Computed values

BaSeI (No. 71) | rVV10 | unit-cell volume 490.7 Å³ | number of atoms in the cell 12
GeTaCSn (No. 156) | PET-MAD-S 1.6 (machine-learned potential) | unit cell volume 151.0 Å³ | number of formula units Z 2 | volume per atom 18.88 Å³
NbON (No. 29) | optB86b-vdW | unit cell volume (12 atoms) 125.4 Å³
Cd<sub>3</sub>HgS<sub>2</sub>Se<sub>2</sub> (No. 160) | HISS | volume of the unit cell (hexagonal axes) 643.6 Å³ | number of formula units Z 3 | volume per atom 26.82 Å³
Cd<sub>5</sub>Zn<sub>2</sub>SSe<sub>6</sub> (No. 160) | Stillinger-Weber (force field) | volume of the unit cell (hexagonal axes, 42 atoms) 1081 Å³
ZnGaSe<sub>2</sub> (No. 58) | r²SCAN+rVV10 | unit cell volume 385.8 Å³ | number of formula units Z 4
hcp Y | PBE0 | cell volume V (2 atoms) 67.90 Å³
ZnTe (No. 181) | SevenNet-0+D3(BJ) (machine-learned potential) | volume of the unit cell (6 atoms) 152.0 Å³